DFT results

perovskite CaTcO3 by DFT-r2SCAN -> hole effective mass along b 3.1 m_0, mh* along a 4.1 m_0, c-axis hole effective mass 4.6 m_0